Simulation summary

Within r2SCAN shifted to the HSE06 gap, BaEr<sub>4</sub>Si<sub>5</sub>O<sub>17</sub> [P2<sub>1</sub>/m, No. 11] (remark: 4f levels left out) is found to have an onset of direct absorption at 1 per μm of 7.35 eV, a computed onset above band gap of 0.70 eV, an onset of direct absorption at 10 per μm of 7.90 eV, a direct absorption at 589 nm of 0.00 per μm and an efficiency of an ideal solar cell 0.5 μm thick by direct absorption of 0.0 %. Within r2SCAN+rVV10, TlNp<sub>2</sub>Br<sub>8</sub> [P-1, No. 2] is found to have a magnetisation of 0.25 T and a spin polarisation at Fermi level of 100 %.